Calculated properties

r2SCAN run on ordered Mg0.5Cd0.5SnP2 (I-4, #82) finished: unit cell volume (16 atoms) = 404.1 Å³
r2SCAN run on Na2Pd (I4/mcm) finished: unit cell volume (Z = 4) = 279.8 Å³
PBEsol run on Y2HfZrN2O4 (C2) finished: unit cell volume = 259.4 Å³, number of formula units Z = 2
HSE12 run on W2Si3C5 (R3m, #160) finished: unit cell volume (hexagonal axes, 30 atoms) = 334.7 Å³
MACE-MPA-0 (machine-learned potential) run on LuInGa2O6 (P-3m1, #164) finished: unit cell volume (Z = 1) = 120.5 Å³
HSE06 run on delafossite CuAlO2 (R-3m, #166) finished: unit cell volume (hexagonal axes) = 119.5 Å³, number of formula units Z = 3
PET-MAD-S 1.6+D3(BJ) (machine-learned potential) run on Al5BN6 (R3, #146) finished: unit cell volume (hexagonal axes, Z = 3) = 341.2 Å³
r2SCAN run on MgScCrS4 (Imma, #74) finished: unit cell volume = 566.4 Å³, number of formula units Z = 4, volume per atom = 20.23 Å³
r2SCAN+U+rVV10 run on CaMo2O4 (Fd-3m, #227) finished: unit cell volume = 757.1 Å³, number of atoms in the cell = 56
HSE06 run on Ca3In4O9 (R32, #155) finished: unit cell volume (hexagonal axes, Z = 3) = 664.0 Å³, volume per atom = 13.83 Å³
PBE run on LaMn2Ge2 (I4/mmm, #139) finished: unit cell volume = 183.1 Å³, number of atoms in the cell = 10
r2SCAN run on CeMgZr3N6 (R3m) finished: unit cell volume (hexagonal axes, Z = 3) = 471.9 Å³
PBEsol run on Re3Ru5 (P-6m2, #187) finished: unit cell volume = 110.2 Å³, number of atoms in the cell = 8
HSEsol run on TlCu4S3 (P4/mmm, #123) finished: unit cell volume = 135.8 Å³, number of atoms in the cell = 8
r2SCAN run on La2Ni2AsP (P-6m2) finished: unit cell volume = 119.1 Å³, number of formula units Z = 1
r2SCAN+D3(BJ) run on TiMo2S2Se4 (P3m1, #156) finished: unit cell volume = 184.6 Å³, number of atoms in the cell = 9
r2SCAN+D4 run on Na2W2O7 (Cmce, #64) finished: unit cell volume = 1247 Å³, number of formula units Z = 8
r2SCAN+SOC run on GeSiC2 (P-4m2, #115) finished: unit cell volume = 44.69 Å³, number of formula units Z = 1
r2SCAN run on L10 TiGa (P4/mmm, #123) finished: unit cell volume (Z = 1) = 30.86 Å³, volume per atom = 15.43 Å³
r2SCAN run on Ti2TaW2C5 (R-3m) finished: unit cell volume (hexagonal axes, Z = 3) = 310.5 Å³
r2SCAN run on Ca2EuSiO5 (P4mm, #99) finished: unit cell volume = 107.0 Å³, number of atoms in the cell = 9, volume per atom = 11.89 Å³
PBE run on LiVCo2 (Fm-3m, #225) finished: unit cell volume (Z = 4) = 174.9 Å³, volume per atom = 10.93 Å³
r2SCAN run on Mg4Ag3Al (Im-3m, #229) finished: unit cell volume = 291.8 Å³, number of formula units Z = 2
PBEsol run on Ca2MgAg4Al3 (P-4m2, #115) finished: unit cell volume (Z = 1) = 208.8 Å³